Calculated properties

Formula, Functional, Interface energy [J/m²]
LaRh₂/Si (111) Schottky contact, r²SCAN, -1.44
Os/Ge (110) Schottky contact, r²SCAN, 1.85
Ti₃AlC₂/4H-SiC (0001̄) Schottky contact, r²SCAN, -1.77
Y₂Au/F-terminated diamond (100) Schottky contact, r²SCAN, -3.15
TiN on BeTe(001), r²SCAN, 1.40
WSi₂/Ga₂AsSb (001) Schottky contact, r²SCAN, 1.74
Ti on ZnTe(110), r²SCAN, -0.00463
PdZn on AlN(10-10), r²SCAN, 2.26